formula, symmetry, method, remark, result
Ba2LaTaO6, R-3, DFT-r2SCAN, -, F_vib(50 K) 48 meV atom⁻¹; F_vib(100 K) 44 meV atom⁻¹; F_vib(200 K) 28 meV atom⁻¹; F_vib(298 K) 2 meV atom⁻¹; F_vib(600 K) -115 meV atom⁻¹; F_vib(1000 K) -328 meV atom⁻¹
VMoNi2, "P4/mmm, #123", DFT-r2SCAN, -, ⟨V_Bader⟩(V) 9.6 Å3; ⟨V_Bader⟩(Mo) 14.4 Å3; ⟨V_Bader⟩(Ni) 12.4 Å3
amorphous tantalum tungsten oxide (Ta0.85W0.15O2.575), -, r2SCAN+rVV10, a learned potential made the glass, density ρ 6.90 g/cc
CuNiZn2, "P4/mmm, #123", DFT-HSE06, -, softest optical mode frequency at q = 0 (negative if unstable) 135.1 cm-1